Calculated properties

orthorhombic GdLa2O3 (Immm, orthorhombic) by r2SCAN meta-GGA → cell volume per atom 16.2 Å³/atom
CuPtCrO6 (C2/c) by r2SCAN+U → net magnetization 0.11 μB per atom
monoclinic W5Nb2Ta3 (P2/m, monoclinic) by MACE-MPA-0 (machine-learned potential) → arithmetic mean of the Voigt and Reuss shear moduli 92.94 GPa, E_VRH 251.9 GPa, isotropic Poisson ratio (VRH) 0.355, longitudinal sound speed in the polycrystalline material 5.072 km s⁻¹, isotropic aggregate VS 2.403 km s⁻¹, Debye temperature from elastic constants 313.0 K
glassy Al0.5N0.5, boron on the aluminum site, avg. over sites by r2SCAN meta-GGA (remark: the same calculation in HSE06 failed its lab check in oxides; a learned potential made the glass) → (1+/0) defect level above the top of the valence band 0.02 eV, (0/1-) defect level above the top of the valence band 2.70 eV